First-principles data

CaAuGa in P-6m2 | DFT-r2SCAN | imaginary part of the interband dielectric function at 0.5 eV: 24 | imaginary part of the interband dielectric function at 0.75 eV: 7.2 | imaginary part of the interband dielectric function at 1 eV: 12 | imaginary part of the interband dielectric function at 1.25 eV: 23 | imaginary part of the interband dielectric function at 1.5 eV: 20 | imaginary part of the interband dielectric function at 2 eV: 14
La2Ni3AlSi4 in P-4m2 | DFT-r2SCAN | imaginary part of the interband dielectric function at 0.5 eV: 44 | imaginary part of the interband dielectric function at 0.75 eV: 26 | imaginary part of the interband dielectric function at 1 eV: 22 | imaginary part of the interband dielectric function at 1.25 eV: 18 | imaginary part of the interband dielectric function at 1.5 eV: 18 | imaginary part of the interband dielectric function at 2 eV: 16
AgPtAuO4 in Imma | DFT-r2SCAN | imaginary part of the interband dielectric function at 3 eV: 8.1 | imaginary part of the interband dielectric function at 5 eV: 4.8
TiFeRhPt in I-4m2 | DFT-r2SCAN | imaginary part of the interband dielectric function at 0.5 eV: 31 | imaginary part of the interband dielectric function at 0.75 eV: 17 | imaginary part of the interband dielectric function at 1 eV: 16 | imaginary part of the interband dielectric function at 1.25 eV: 30 | imaginary part of the interband dielectric function at 1.5 eV: 31 | imaginary part of the interband dielectric function at 2 eV: 38
NdNi2Sb2 in I4/mmm | DFT-r2SCAN | imaginary part of the interband dielectric function at 0.5 eV: 27 | imaginary part of the interband dielectric function at 0.75 eV: 34 | imaginary part of the interband dielectric function at 1 eV: 28 | imaginary part of the interband dielectric function at 1.25 eV: 23 | imaginary part of the interband dielectric function at 1.5 eV: 20 | imaginary part of the interband dielectric function at 2 eV: 16
Zr2InS in R3m | DFT-r2SCAN | imaginary part of the interband dielectric function at 3 eV: 15 | imaginary part of the interband dielectric function at 5 eV: 10
PtPb in P63/mmc | DFT-r2SCAN | imaginary part of the interband dielectric function at 3 eV: 10 | imaginary part of the interband dielectric function at 5 eV: 6.8
MgIn4Sn4 in I4/mmm | DFT-r2SCAN | imaginary part of the interband dielectric function at 0.5 eV: 246 | imaginary part of the interband dielectric function at 0.75 eV: 126 | imaginary part of the interband dielectric function at 1 eV: 80 | imaginary part of the interband dielectric function at 1.25 eV: 54 | imaginary part of the interband dielectric function at 1.5 eV: 36 | imaginary part of the interband dielectric function at 2 eV: 23
Ni3Si2 in Fdd2 | DFT-r2SCAN | imaginary part of the interband dielectric function at 3 eV: 12 | imaginary part of the interband dielectric function at 5 eV: 10
Sr3AgIn in Cmcm | DFT-r2SCAN | imaginary part of the interband dielectric function at 0.5 eV: 67 | imaginary part of the interband dielectric function at 0.75 eV: 35 | imaginary part of the interband dielectric function at 1 eV: 23 | imaginary part of the interband dielectric function at 1.25 eV: 18 | imaginary part of the interband dielectric function at 1.5 eV: 14 | imaginary part of the interband dielectric function at 2 eV: 6.6
Mg5Pd4In4 in I4/m | DFT-r2SCAN | imaginary part of the interband dielectric function at 0.5 eV: 88 | imaginary part of the interband dielectric function at 0.75 eV: 57 | imaginary part of the interband dielectric function at 1 eV: 42 | imaginary part of the interband dielectric function at 1.25 eV: 33 | imaginary part of the interband dielectric function at 1.5 eV: 25 | imaginary part of the interband dielectric function at 2 eV: 14
Sr2Mg2Pd in C2/c | DFT-r2SCAN | imaginary part of the interband dielectric function at 0.5 eV: 86 | imaginary part of the interband dielectric function at 0.75 eV: 53 | imaginary part of the interband dielectric function at 1 eV: 33 | imaginary part of the interband dielectric function at 1.25 eV: 22 | imaginary part of the interband dielectric function at 1.5 eV: 15 | imaginary part of the interband dielectric function at 2 eV: 8.1
YSc2Ni2 in P4/mbm | DFT-r2SCAN | imaginary part of the interband dielectric function at 0.5 eV: 88 | imaginary part of the interband dielectric function at 0.75 eV: 41 | imaginary part of the interband dielectric function at 1 eV: 34 | imaginary part of the interband dielectric function at 1.25 eV: 30 | imaginary part of the interband dielectric function at 1.5 eV: 31 | imaginary part of the interband dielectric function at 2 eV: 18
Ti2VIr2CuAl2 in P-4m2 | DFT-r2SCAN | imaginary part of the interband dielectric function at 0.5 eV: 21 | imaginary part of the interband dielectric function at 0.75 eV: 19 | imaginary part of the interband dielectric function at 1 eV: 17 | imaginary part of the interband dielectric function at 1.25 eV: 19 | imaginary part of the interband dielectric function at 1.5 eV: 20 | imaginary part of the interband dielectric function at 2 eV: 21
NbNi2Zn in Fm-3m | DFT-r2SCAN | imaginary part of the interband dielectric function at 0.5 eV: 68 | imaginary part of the interband dielectric function at 0.75 eV: 42 | imaginary part of the interband dielectric function at 1 eV: 19 | imaginary part of the interband dielectric function at 1.25 eV: 15 | imaginary part of the interband dielectric function at 1.5 eV: 14 | imaginary part of the interband dielectric function at 2 eV: 28
La2Ir4SnAs3 in P-4m2 | DFT-r2SCAN | imaginary part of the interband dielectric function at 3 eV: 13 | imaginary part of the interband dielectric function at 5 eV: 11
Mg3RuPd2Sn3 in P-62m | DFT-r2SCAN | imaginary part of the interband dielectric function at 3 eV: 15 | imaginary part of the interband dielectric function at 5 eV: 7.8
PtInGe in C2/m | DFT-r2SCAN | imaginary part of the interband dielectric function at 3 eV: 18 | imaginary part of the interband dielectric function at 5 eV: 8.0
Cu4Au4Al3 in I4/mmm | DFT-r2SCAN | imaginary part of the interband dielectric function at 0.5 eV: 65 | imaginary part of the interband dielectric function at 0.75 eV: 75 | imaginary part of the interband dielectric function at 1 eV: 42 | imaginary part of the interband dielectric function at 1.25 eV: 32 | imaginary part of the interband dielectric function at 1.5 eV: 32 | imaginary part of the interband dielectric function at 2 eV: 12
ZrIr2Si2 in P4/nmm | DFT-r2SCAN | imaginary part of the interband dielectric function at 3 eV: 15 | imaginary part of the interband dielectric function at 5 eV: 11
La2ScAg2 in P4/mbm | DFT-r2SCAN | imaginary part of the interband dielectric function at 0.5 eV: 102 | imaginary part of the interband dielectric function at 0.75 eV: 68 | imaginary part of the interband dielectric function at 1 eV: 46 | imaginary part of the interband dielectric function at 1.25 eV: 26 | imaginary part of the interband dielectric function at 1.5 eV: 16 | imaginary part of the interband dielectric function at 2 eV: 10
CaPtAu2 in P4/mmm | DFT-r2SCAN | imaginary part of the interband dielectric function at 3 eV: 11 | imaginary part of the interband dielectric function at 5 eV: 5.8
MgPt2Zn2 in P4/mbm | DFT-r2SCAN | imaginary part of the interband dielectric function at 3 eV: 9.4 | imaginary part of the interband dielectric function at 5 eV: 7.1
Mg2Ag3Al in Cmcm | DFT-r2SCAN | imaginary part of the interband dielectric function at 3 eV: 9.5 | imaginary part of the interband dielectric function at 5 eV: 2.5